crystal & space group & theory & remark & result \\
\hline
arsenopyrite-type FeAsSe & - & r²SCAN+rVV10 & - & unit cell volume (12 atoms) 186.3 Å³; volume per atom 15.53 Å³ \\
Zr3PtS6Se2 & R-3m & WC & - & cell volume V (hexagonal axes) 804.4 Å³; number of atoms in the cell 36; volume per atom 22.35 Å³ \\
ZnPb2S2Se & C2 & r²SCAN0 & - & unit cell volume 303.8 Å³; number of atoms in the cell 12 \\
Fe2Ni & P-3m1 & PBEsol & - & volume of the conventional unit cell 33.02 Å³; number of formula units Z 1; volume per atom 11.01 Å³ \\
NiTe2Se2 & C2/m & r²SCAN+rVV10 & - & unit cell volume (Z = 2) 253.3 Å³ \\
Ni2BaAsP & I4mm & SevenNet-l3i5 (machine-learned potential) & - & unit-cell volume 196.1 Å³; number of formula units Z 2 \\
BiCa2Ba2SbSe & I4mm & r²SCAN+rVV10 & - & volume of the conventional unit cell (Z = 2) 520.5 Å³ \\
PuCaGe2O7 & C2 & r²SCAN+U & - & cell volume 318.6 Å³; number of formula units Z 2 \\
AlZnCo2Rh2Ti2 & Imma & PBEsol & - & cell volume V 408.9 Å³; number of formula units Z 4 \\
Ag5Zn3 & Pm & PBEsol & - & unit cell volume 124.8 Å³; number of atoms in the cell 8 \\
MoWTaN3 & R3 & HISS+SOC & - & volume of the unit cell (hexagonal axes, 18 atoms) 181.8 Å³ \\
MnFe2Si3 & Cmmm & PET-OMat-S (machine-learned potential) & - & unit cell volume (Z = 2) 159.1 Å³ \\
Sn4SeS3 & Pm-3m & revTPSS & - & cell volume 199.5 Å³; number of atoms in the cell 8 \\
SnMnSr2O6 & P-3m1 & SevenNet-l3i5 (machine-learned potential) & - & volume of the unit cell 147.0 Å³; number of formula units Z 1 \\
α-chromium metal & - & rev-vdW-DF2 & - & unit cell volume (2 atoms) 22.90 Å³ \\
ScSb3Se4S2 & Pm & rVV10 & - & unit cell volume 266.0 Å³; number of formula units Z 1 \\
NpMg2Rb3Se6 & C2/m & r²SCAN+rVV10 & - & volume of the unit cell (24 atoms) 675.4 Å³ \\
ZrMo2N3 & Immm & PBEsol & - & cell volume V 126.0 Å³; number of formula units Z 2; volume per atom 10.50 Å³ \\
Cr8CoCd3S16 & P63mc & r2SCAN & - & volume of the unit cell 1053 Å³; number of formula units Z 2; volume per atom 18.81 Å³ \\
Ag2CaSiSe4 & I222 & LDA & doubtful: it relaxed to a cell whose proportions differ from the given one's by over 8% & volume of the conventional unit cell 363.7 Å³; number of formula units Z 2 \\
Sc5Fe4Pd & P4/mmm & PBEsol & - & unit cell volume 151.7 Å³; number of atoms in the cell 10 \\
VMn2As12 & C2/c & PBE & - & conventional cell volume (60 atoms) 1088 Å³ \\
Ni2HfSi2 & I4/mmm & LDA & - & unit cell volume (10 atoms) 129.4 Å³; volume per atom 12.94 Å³ \\
W2CaSrO8 & P2 & PBEsol & - & unit cell volume (12 atoms) 158.3 Å³ \\